| Formula | Space group | measured | Theory | Bulk modulus B [GPa] |
|---|---|---|---|---|
| tetragonal AgCuIn$_{2}$Te$_{4}$ | I$\bar{4}$ | - | r²SCAN+rVV10 | 48 |
| tetragonal PrCoSb$_{2}$ | P4/nmm | - | r2SCAN meta-GGA | 73 |
| triclinic C$_{15}$H$_{13}$MnNO$_{5}$ | P$\bar{1}$ | - | r²SCAN+rVV10 | 23 |
| tetragonal La$_{2}$Cu$_{4}$AgGe$_{3}$ | P$\bar{4}$m2 | - | r2SCAN meta-GGA | 100 |
| monoclinic Fe$_{2}$Pd$_{8}$Au | C2/m | - | MACE-MPA-0 (machine-learned potential) | 155 |
| tetragonal HgIn$_{2}$Te$_{4}$ | I$\bar{4}$2m | bulk modulus 29.9 GPa (defect stannite, single crystal, 77 K, ultrasonic) | DFT-LDA | 33 |
| trigonal AgBiCoF$_{6}$ | P$\bar{3}$1c | - | r²SCAN+U | 46 |
| Ca5Bi2Se2S6 | P-3m1 | - | r²SCAN+rVV10 | 46 |
| Sr3UO2(TeO3)4 | C2/c | - | r2SCAN meta-GGA | 33 |
| orthorhombic Ba$_{4}$MnRuO$_{8}$ | Cmmm | - | r²SCAN+U | 106 |
| orthorhombic Ta$_{14}$NbMo | Cmmm | - | r2SCAN meta-GGA | 204 |
| La4AgCu3O4Se4 | P-42m | - | r2SCAN meta-GGA | 80 |
| tetragonal Zr$_{5}$NbAu$_{2}$ | P$\bar{4}$m2 | - | HSE06 hybrid DFT | 136 |
| RbScGeBr2Cl4 | C2 | - | PET-OMat-S (machine-learned potential) | 14 |
| hexagonal Pd$_{5}$Ni | P$\bar{6}$2m | - | MACE-MPA-0 (machine-learned potential) | 150 |
| Ca3Ni3Al | Cmcm | - | r2SCAN meta-GGA | 60 |